First-principles data

- TiCo2Al in Fm-3m, on the lattice of TiAg2Al: MACE-MPA-0 (machine-learned potential) lowest ω_opt(Γ) (< 0 if imaginary) 96.66 cm⁻¹
- hexagonal YHBr2 in P63/mmc, hexagonal, biaxially strained by +1.2% in the (0001) plane: r²SCAN+D3(BJ) lowest ω_opt(Γ) (< 0 if imaginary) 18.65 cm⁻¹
- Ti2C in P-3m1: SevenNet-l3i5 (machine-learned potential) lowest ω_opt(Γ) (< 0 if imaginary) 224.5 cm⁻¹
- Ba2FeTaO6 in Fm-3m: MACE-MPA-0 (machine-learned potential) (remark: not the ground state) lowest ω_opt(Γ) (< 0 if imaginary) 116.5 cm⁻¹
- trigonal Mg2HgZnSe4 in P3m1, trigonal: PET-OMat-S (machine-learned potential) lowest ω_opt(Γ) (< 0 if imaginary) 24.86 cm⁻¹, average lattice thermal conductivity at room temperature 2.468 W/m-K, in-plane (⊥ c) lattice thermal conductivity at room temperature 3.076 W/m-K, c-axis lattice thermal conductivity at room temperature 1.254 W/m-K, directionally averaged lattice thermal conductivity at room temperature without isotope scattering 2.541 W/m-K
- rhombohedral NaClF6 in R-3, rhombohedral: PET-MAD-S 1.6 (machine-learned potential) lowest ω_opt(Γ) (< 0 if imaginary) 19.08 cm⁻¹
- cubic PtAg3 in Pm-3m, cubic, biaxially strained by -1% in the (111) plane: r²SCAN lowest ω_opt(Γ) (< 0 if imaginary) 111.9 cm⁻¹
- tetragonal ordered CdSe0.125Te0.875 in P-42m, tetragonal: GGA-PBEsol lowest ω_opt(Γ) (< 0 if imaginary) 32.13 cm⁻¹